First-principles data

Compound; Symmetry; Method; Remark; Result
Nb₆WFe; I4/mmm, #139; r²SCAN with spin–orbit coupling; -; "μ_orb of W (spins ∥ c) -0.010 μB; μ_orb of Fe (spins ∥ c) 0.051 μB; μ_orb of Fe (spins ∥ a) 0.049 μB"
BaPdPtO₆; P312, #149; r²SCAN with spin–orbit coupling; may be wrong, to judge by measurements; "μ_orb of Pd (spins ∥ c) 0.045 μB; μ_orb of Pt (spins ∥ c) 0.061 μB; μ_orb of O (spins ∥ c) 0.013 μB; m_orb(Pd) for M ∥ [1 −1 0] 0.032 μB; m_orb(Pt) for M ∥ [1 −1 0] 0.102 μB; m_orb(O) for M ∥ [1 −1 0] 0.017 μB"
CoCuP; P4/nmm, #129; r²SCAN with spin–orbit coupling; -; "μ_orb of Co (spins ∥ c) -0.012 μB; μ_orb of Co (spins ∥ a) 0.001 μB"
Sc₁₂Fe₆Bi; Im-3, #204; r²SCAN with spin–orbit coupling; -; μ_orb of Fe (spins ∥ a) 0.037 μB
MoMnIrGe; F-43m, #216; r²SCAN with spin–orbit coupling; -; "μ_orb of Mo (spins ∥ a) 0.037 μB; μ_orb of Mn (spins ∥ a) 0.046 μB; μ_orb of Ir (spins ∥ a) -0.023 μB"
Hf2Ti3Fe2; C2/m; r²SCAN with spin–orbit coupling; -; local orbital moment on Hf with [1 0 −0.06] as the spin quantisation axis -0.001 μB
Co₄PdGa₅; P4/mmm, #123; r²SCAN with spin–orbit coupling; -; "μ_orb of Pd (spins ∥ c) 0.001 μB; μ_orb of Pd (spins ∥ a) 0.004 μB"
NiPdPtCu; P4mm, #99; r²SCAN with spin–orbit coupling; -; "μ_orb of Ni (spins ∥ c) 0.051 μB; μ_orb of Cu (spins ∥ c) -0.003 μB"
Cs₂NaCrAs₂; Ibam, #72; r²SCAN with spin–orbit coupling; -; "orbital magnetic moment of chromium with spins along the b axis -0.019 μB; μ_orb of Cr (spins ∥ a) -0.020 μB"
Ti₄Fe₃Ni; Pmmm, #47; r²SCAN with spin–orbit coupling; -; "μ_orb of Ni (spins ∥ c) 0.024 μB; μ_orb of Ni (spins ∥ a) 0.031 μB"
CaMgCrO4F; C2/c; r²SCAN with spin–orbit coupling; -; "local orbital moment on Cr with [1 0 0.17] as the spin quantisation axis -0.002 μB; local orbital moment on Cr with [0.24 0 1] as the spin quantisation axis -0.016 μB"
CrCo₂Ni₉; P4/mmm, #123; r²SCAN with spin–orbit coupling; -; "μ_orb of Co (spins ∥ c) 0.085 μB; μ_orb of Co (spins ∥ a) 0.089 μB"
Y₃FeCo₆Ni₂; R-3m, #166; r²SCAN with spin–orbit coupling; -; "μ_orb of Co (spins ∥ c) 0.087 μB; μ_orb of Ni (spins ∥ c) 0.042 μB; μ_orb of Fe (spins ∥ a) 0.055 μB; μ_orb of Co (spins ∥ a) 0.081 μB; μ_orb of Ni (spins ∥ a) 0.044 μB"
CeMnCl₆; C2/m, #12; r²SCAN with spin–orbit coupling; -; "local orbital moment on Ce with [1 0 0.98] as the spin quantisation axis -0.085 μB; orbital magnetic moment of cerium with spins along the b axis -0.052 μB"
RbTiVS₄; Cm, #8; r²SCAN with spin–orbit coupling; -; orbital magnetic moment of vanadium with spins along the b axis -0.033 μB
Mo3FeNiN; P213; r²SCAN with spin–orbit coupling; -; "μ_orb of Mo (spins ∥ a) -0.002 μB; μ_orb of Fe (spins ∥ a) 0.059 μB; μ_orb of Ni (spins ∥ a) 0.015 μB"
VAl; P2₁/m, #11; r²SCAN with spin–orbit coupling; -; orbital magnetic moment of vanadium with spins along the b axis -0.015 μB
FeNbTe₂; Pmna, #53; r²SCAN with spin–orbit coupling; -; "orbital magnetic moment of iron with spins along the b axis 0.065 μB; μ_orb of Fe (spins ∥ a) 0.079 μB"
VFeRhPd; P4mm, #99; r²SCAN with spin–orbit coupling; -; μ_orb of V (spins ∥ c) -0.009 μB
CrNiIr₂; P4/mmm, #123; r²SCAN with spin–orbit coupling; -; "μ_orb of Cr (spins ∥ c) -0.006 μB; μ_orb of Cr (spins ∥ a) 0.044 μB"
Ta4MnNi; I422; r²SCAN with spin–orbit coupling; -; "μ_orb of Mn (spins ∥ a) -0.047 μB; μ_orb of Ni (spins ∥ a) 0.017 μB"
Cr₄GaC₂As; P-6m2, #187; r²SCAN with spin–orbit coupling; -; μ_orb of As (spins ∥ a) 0.001 μB
Ti₃Mn₃GeSi₂; P-62m, #189; r²SCAN with spin–orbit coupling; -; "μ_orb of Ge (spins ∥ c) 0.002 μB; μ_orb of Ge (spins ∥ a) 0.001 μB"
Fe₂CoPd₉; P4/mmm, #123; r²SCAN with spin–orbit coupling; -; μ_orb of Co (spins ∥ c) 0.102 μB